When CrTeI in Pmmn is calculated with r2SCAN+rVV10, the states at the Fermi level is 0.15 per eV per atom.
We ran r2SCAN+rVV10 on Au₂BiTe in R-3m and found that its states at the Fermi level is 0.49 per eV per atom.
We ran DFT-r2SCAN on Ca₂Mg₂Zn in R-3m and found that its states at the Fermi level is 0.64 per eV per atom.
We ran DFT-r2SCAN on Y₄PdSe₂S in P2/m and found that its states at the Fermi level is 0.49 per eV per atom.
When LaMgAuSi₂ in I-4m2 is calculated with DFT-r2SCAN, the states at the Fermi level is 0.28 per eV per atom.
When TiMo₂B₂ in P4/mbm is calculated with DFT-r2SCAN, the states at the Fermi level is 0.21 per eV per atom.
We ran DFT-r2SCAN on Fe₂Ni₉Rh in P4/mmm and found that its states at the Fermi level is 0.89 per eV per atom.
We ran DFT-r2SCAN on PuNi₂Si₂ in I4/mmm and found that its states at the Fermi level is 0.96 per eV per atom.
When LaAg₁₀Zn₂ in Fmmm is calculated with DFT-r2SCAN, the states at the Fermi level is 0.36 per eV per atom.
We ran DFT-r2SCAN on Ca₆AuIn₅ in Cmmm and found that its states at the Fermi level is 0.48 per eV per atom.
We ran DFT-r2SCAN on ScNb₂Pd₉ in P4/mmm and found that its states at the Fermi level is 0.64 per eV per atom.
We ran DFT-r2SCAN on Y2RhSb in Amm2 and found that its states at the Fermi level is 0.30 per eV per atom.